Computed values

With DFT-r2SCAN, we obtain for Na2Co2Si2O7 in C2 a unit cell volume of 331.2 Å³ and a number of atoms in the cell of 26.

Calculations on Hf3TaAl2C2 in P3m1 with DFT-r2SCAN yield a conventional cell volume of 127.0 Å³, a number of atoms in the cell of 8 and a volume per atom of 15.87 Å³.

With CHGNet 0.3.0 (machine-learned potential), we obtain for monoclinic TiSe₂ in P2₁/c a unit-cell volume (12 atoms) of 248.2 Å³ and a volume per atom of 20.68 Å³.

With DFT-r2SCAN, we obtain for Nb2C in P-3m1 a conventional cell volume of 42.30 Å³ and a number of atoms in the cell of 3.